DFT results

* C3 Nd2 O9 (#199): r2SCAN nearest neighbours (C–O) 1.28 Å, nearest neighbours (Nd–O) 2.46 Å
* Au6 In2 Y1 (#12): r2SCAN nearest neighbours (Au–Au) 2.90 Å, nearest neighbours (Au–In) 2.90 Å, nearest neighbours (Y–Au) 2.97 Å
* Sr3As (R-3m): r2SCAN+rVV10 nearest neighbours (Sr–As) 3.06 Å, nearest neighbours (Sr–Sr) 4.12 Å
* Ba1 F7 Fe1 Ni1 (#9): r2SCAN+U nearest neighbours (Fe–F) 1.88 Å, nearest neighbours (Ni–F) 1.93 Å, nearest neighbours (Ba–F) 2.61 Å
* Rh5 Sb3 Y2 (#36): r2SCAN nearest neighbours (Rh–Sb) 2.58 Å, nearest neighbours (Y–Rh) 2.94 Å
* Am2ClF6 (C2/m): r2SCAN nearest neighbours (Am–F) 2.27 Å, nearest neighbours (Am–Cl) 2.71 Å
* Gd3U2O10 (Cm): r2SCAN+U nearest neighbours (U–O) 2.14 Å, nearest neighbours (Gd–O) 2.34 Å
* Cu3 S2 Te2 V1 (#35): r2SCAN nearest neighbours (V–S) 2.21 Å, nearest neighbours (Cu–S) 2.29 Å, nearest neighbours (V–Te) 2.55 Å
* In1 Mn1 S3 Y1 (#63): r2SCAN nearest neighbours (Mn–S) 2.35 Å, nearest neighbours (Y–S) 2.74 Å, nearest neighbours (In–S) 3.27 Å
* Pt1 Rh1 Si4 Y2 (#38): r2SCAN nearest neighbours (Rh–Si) 2.34 Å, nearest neighbours (Pt–Si) 2.35 Å, nearest neighbours (Y–Si) 3.09 Å, nearest neighbours (Y–Pt) 3.15 Å
* B2 Nb1 O6 Tl1 (#33): r2SCAN nearest neighbours (B–O) 1.35 Å, nearest neighbours (Nb–O) 1.79 Å, nearest neighbours (Tl–O) 2.72 Å
* VNi12Sn3 (P4/mmm): r2SCAN nearest neighbours (Ni–Ni) 2.45 Å, nearest neighbours (V–Ni) 2.45 Å, nearest neighbours (Ni–Sn) 2.58 Å
* Ca3Au8Sn (R3m): r2SCAN nearest neighbours (Au–Au) 2.77 Å, nearest neighbours (Ca–Au) 3.15 Å, nearest neighbours (Au–Sn) 3.25 Å
* Pt5AgZn6 (Cmmm): r2SCAN nearest neighbours (Pt–Zn) 2.64 Å, nearest neighbours (Ag–Zn) 2.71 Å
* Ca2 Ge1 La1 N1 (#123): r2SCAN nearest neighbours (Ca–N) 2.40 Å, nearest neighbours (La–N) 2.51 Å, nearest neighbours (La–Ge) 3.40 Å
* As1 Cs5 F2 O4 (#38): r2SCAN+rVV10 nearest neighbours (As–O) 1.70 Å, nearest neighbours (Cs–F) 2.89 Å, nearest neighbours (Cs–O) 2.92 Å
* Ac2 Mg1 O6 Pb1 (#14): r2SCAN nearest neighbours (Mg–O) 2.10 Å, nearest neighbours (Pb–O) 2.17 Å, nearest neighbours (Ac–O) 2.50 Å
* Rb2ClF6 (I4/mmm): r2SCAN nearest neighbours (Cl–F) 1.79 Å, nearest neighbours (Rb–F) 2.87 Å
* As2 Cs3 F9 (#164): r2SCAN nearest neighbours (As–F) 1.85 Å, nearest neighbours (Cs–F) 3.15 Å
* Ag2 Cl8 Pu1 Sr1 (#2): r2SCAN+U nearest neighbours (Ag–Cl) 2.59 Å, nearest neighbours (Pu–Cl) 2.62 Å, nearest neighbours (Sr–Cl) 2.80 Å
* Ca2 Ge1 In2 Sr1 (#63): r2SCAN nearest neighbours (In–Ge) 2.83 Å, nearest neighbours (Ca–Ge) 3.19 Å, nearest neighbours (Sr–Ge) 3.31 Å
* Ca1 Mn1 O8 Pa2 (#65): r2SCAN nearest neighbours (Mn–O) 1.93 Å, nearest neighbours (Pa–O) 2.11 Å, nearest neighbours (Ca–O) 2.19 Å
* Y6RuAg5 (Cmmm): r2SCAN nearest neighbours (Y–Ru) 2.98 Å, nearest neighbours (Y–Ag) 3.05 Å
* C16H18N2O9 (P1): r2SCAN+rVV10 nearest neighbours (H–O) 0.98 Å, nearest neighbours (H–N) 1.04 Å, nearest neighbours (C–H) 1.08 Å, nearest neighbours (C–O) 1.23 Å, nearest neighbours (C–N) 1.33 Å, nearest neighbours (C–C) 1.39 Å